- La3TiO6 in Cmc2_1: r2SCAN+U (remark: the magnetic order is undecided) magnetic moment 1.0 μB per formula unit